Calculations on trigonal Ba₃MnSb₂O₆ in P3̄m1 (under 6 GPa) with HSE06 hybrid DFT yield a magnetic moment of 0.36 μB per atom.